DFT results

At the hybrid DFT (HSE06) level, Rb$_{3}$K$_{2}$AtO$_{6}$ in C2/m shows a computed band gap of 2.6 eV. At the hybrid DFT (HSE06) level, Mn7CrO16 in P2/m shows a computed band gap of 2.2 eV. According to hybrid DFT (HSE06), USbSe$_{4}$ in C2/m has a computed band gap of 1.1 eV. At the TASK level, Cu$_{2}$ZnO$_{4}$ in I4$_{1}$/amd shows a computed band gap of 0.7 eV. According to HISS, the (010) facet of Sc$_{2}$FeSi$_{2}$ in C2/m (film thickness 5.9 Å) has a computed band gap of 0.0 eV. At the hybrid DFT (HSE06) level, IrVI6 in P-31m shows a computed band gap of 1.7 eV. According to DFT (r2SCAN), TiNb$_{2}$O$_{6}$ in Pmn2$_{1}$ has a computed band gap of 0.6 eV. According to hybrid DFT (HSE06), Cu$_{3}$Ti(PO$_{4}$)$_{4}$ in Pm has a computed band gap of 1.5 eV. At the hybrid DFT (HSE06) level, C$_{24}$H$_{30}$N$_{8}$NiO$_{12}$ in P$\bar{1}$ shows a computed band gap of 0.9 eV. At the HSE06@PBE level, Ga$_{3}$Al$_{5}$As$_{8}$ in Cm ([001] axis strained by +2.25%, remaining dimensions unchanged) shows a computed band gap of 1.6 eV. According to hybrid DFT (HSE06), BS2F3 in C2/c has a computed band gap of 3.4 eV. According to DFT (PBEsol), GdIn$_{2}$ in P6/mmm has a computed band gap of 0.0 eV. According to hybrid DFT (HSE06), RbVBr$_{3}$ in P$\bar{3}$c1 has a computed band gap of 4.1 eV. According to DFT (r2SCAN), YSc$_{2}$Ga$_{4}$ in I4/mmm has a computed band gap of 0.0 eV. At the hybrid DFT (HSE06) level, Na2LiCeF8 in P2/m shows a computed band gap of 4.3 eV. At the DFT (LDA) level, Nb$_{2}$S in P4/nmm shows a computed band gap of 0.0 eV. According to hybrid DFT (HSE06), the (010) surface of MgSiPAs in Cc (4.1 Å film) has a computed band gap of 1.9 eV. According to HISS+SOC, Ta2Ru2PtCo3 in C2/m has a computed band gap of 0.0 eV. At the r2SCAN+D3(BJ)-ATM level, SrPdO3 in C2/m shows a computed band gap of 1.7 eV. According to hybrid DFT (HSE06), LaIr$_{3}$Pt$_{2}$ in P6/mmm has a computed band gap of 0.0 eV. At the hybrid DFT (HSE06) level, CdSnGeSbP in P1 (remark: without spin-orbit coupling) shows a computed band gap of 0.1 eV. According to hybrid DFT (HSE06), RbAl(SeO$_{4}$)$_{2}$ in P$\bar{3}$ has a computed band gap of 5.9 eV. At the DFT (r2SCAN) level, NbVPt14 in P4/mmm shows a computed band gap of 0.0 eV. At the hybrid DFT (HSE06) level, Cs3Rb4KCl8 in R-3m shows a computed band gap of 6.3 eV. According to hybrid DFT (HSE06), Ba3Be2[B4O9(OH)](BO3) in Cm has a computed band gap of 5.2 eV. According to hybrid DFT (HSE06), TaOBr$_{3}$ in C2/m has a computed band gap of 3.4 eV. According to hybrid DFT (HSE06), Cu3 Dy1 S3 in #148 (remark: 4f levels left out) has a computed band gap of 2.2 eV. Experiment gives Cu3 Dy1 S3 (trigonal, P-3) a band gap of 1.6 eV (conductivity). At the DFT (r2SCAN) level, SrCa$_{3}$S$_{4}$ in Cmmm shows a computed band gap of 2.8 eV. At the hybrid DFT (HSE06) level, Cu$_{4}$Si in I4/m shows a computed band gap of 0.0 eV. According to hybrid DFT (HSE06), Ta$_{2}$Zn in Fmmm has a computed band gap of 0.0 eV. According to hybrid DFT (HSE06), Al$_{4}$P$_{2}$AsSb in R3m (biaxially strained by +3% in the (0001) plane) has a computed band gap of 1.2 eV. According to hybrid DFT (HSE06), InGa$_{3}$NP$_{2}$As in Pmm2 ((001) in-plane biaxial strain of +3%, no out-of-plane cell relaxation) has a computed band gap of 0.6 eV.